{"formula": "2H-copper aluminum dioxide", "sg": "P6_3/mmc", "xc": "PBEsol", "cell volume V [Å³]": 79.28, "number of atoms in the cell": 8}
{"formula": "niobium(V) fluoride", "sg": "I4/m", "xc": "PBE+D3(BJ)", "cell volume V (Z = 2) [Å³]": 181.9}
{"formula": "NbTe4I", "sg": "P-1", "xc": "r²SCAN+D4", "cell volume V [Å³]": 411.4, "number of formula units Z": 2, "volume per atom [Å³]": 34.28}
{"formula": "Sr3GaN3", "sg": "P6_3/m", "xc": "PW91", "cell volume V (Z = 2) [Å³]": 274.2}
{"formula": "C26H24N6O4", "sg": "P-1", "xc": "r²SCAN+rVV10", "cell volume V (60 atoms) [Å³]": 548.4}
{"formula": "Mg2VBr6", "sg": "C2/m", "xc": "PET-OMat-S+D3(BJ) (machine-learned potential)", "cell volume V [Å³]": 465.2, "number of formula units Z": 2, "volume per atom [Å³]": 25.85}
{"formula": "Mg4HgS5", "sg": "R-3m", "xc": "PET-MAD-S 1.6 (machine-learned potential)", "cell volume V (hexagonal axes, 30 atoms) [Å³]": 553.3}
{"formula": "La4ScIn3O12", "sg": "P-1", "xc": "PBE", "cell volume V (Z = 1) [Å³]": 287.7, "volume per atom [Å³]": 14.39}